DFT results

ZrSn7O16 [P1] was studied in DFT-PBEsol (remark: doubtful: the cell isn't fully relaxed), where its conventional cell volume equals 265.1 Å³ and its number of atoms in the cell equals 24.

Within hybrid DFT (HSE06), InAuSe2 [R-3m] is found to have a volume of the unit cell (hexagonal axes) of 332.5 Å³, a number of formula units Z of 3 and a volume per atom of 27.71 Å³.

Within DFT (r2SCAN), FeTbC [P42/mmc] is found to have a cell volume V (6 atoms) of 96.36 Å³.

ZrTaS4 [P2/m] was studied in PBE+D3(BJ), where its unit-cell volume (6 atoms) equals 119.2 Å³.

KNi2VSe4 [Pma2] was studied in DFT (r2SCAN), where its unit cell volume equals 414.6 Å³ and its number of formula units Z equals 2.

Bi2SSe2 [R3m] was studied in DFT (LDA), where its cell volume (hexagonal axes) equals 392.3 Å³, its number of atoms in the cell equals 15 and its volume per atom equals 26.16 Å³.

La2CoAg [Amm2] was studied in DFT (r2SCAN), where its volume of the conventional unit cell (Z = 2) equals 209.2 Å³.

Hf10VSb5 [I422] was studied in DFT (r2SCAN), where its conventional cell volume (Z = 2) equals 675.8 Å³.

Within DFT (r2SCAN), Na3LiMg4Al2P6O24 [Cc] is found to have a cell volume (160 atoms) of 1563 Å³.

ZnSnSe2 [R3m] was studied in PBE+D3(BJ), where its unit cell volume (hexagonal axes) equals 320.2 Å³ and its number of atoms in the cell equals 12.

TiGa2ZnN4 [P21] was studied in DFT (r2SCAN), where its unit cell volume equals 373.4 Å³, its number of atoms in the cell equals 32 and its volume per atom equals 11.67 Å³.

HfPuK2S4 [P2/m] was studied in DFT (r2SCAN), where its volume of the unit cell (8 atoms) equals 197.3 Å³.

Within vdW-DF2, ScN [P-6m2] is found to have a unit cell volume (Z = 1) of 24.73 Å³.

Pt2SnBi [Pmmn] was studied in PET-OMAD-S (machine-learned potential), where its cell volume (Z = 2) equals 170.2 Å³.

Within DFT (r2SCAN), Ta3TiN6 [C2/m] is found to have a unit cell volume of 1933 Å³, a number of atoms in the cell of 160 and a volume per atom of 12.08 Å³.

Within r2SCAN+D3(BJ)-ATM, GaBAl4N6 [Cm] is found to have a volume of the conventional unit cell of 232.3 Å³ and a number of formula units Z of 2.

Ni2CuAl [P4/mmm] was studied in EAM (force field) (remark: doubtful: it relaxed to a cell whose proportions differ from the given one's by over 8%), where its volume of the unit cell (Z = 1) equals 49.84 Å³.

Within r2SCAN+SOC, Ga2ZnAgSr [I-4m2] is found to have a conventional cell volume of 210.2 Å³ and a number of formula units Z of 2.

InScYN3 [Imm2] was studied in DFT-PBE, where its conventional cell volume (Z = 2) equals 157.5 Å³ and its volume per atom equals 13.13 Å³.

CoSrO6Cl [P312] was studied in LDA+U, where its volume of the unit cell equals 100.3 Å³, its number of atoms in the cell equals 9 and its volume per atom equals 11.14 Å³.

CrV4C4 [I4/m] was studied in DFT (r2SCAN), where its unit-cell volume (18 atoms) equals 178.4 Å³.

Al4Zn2Si5O18 [Cccm] was studied in DFT (r2SCAN), where its unit cell volume equals 1567 Å³ and its number of atoms in the cell equals 116.

Within PET-MAD-S 1.6 (machine-learned potential), α-Ta is found to have a conventional cell volume (2 atoms) of 36.26 Å³.

Within DFT (r2SCAN), ZnBa3Ge2 [Pnma] is found to have a volume of the conventional unit cell of 820.8 Å³ and a number of formula units Z of 4.